r2SCAN run on CoAgZn6 in P4/mmm finished: ρλ product along the least favorable axis = 17.3 ×10⁻¹⁶ Ω m², spin polarization P of the electric current = 70 %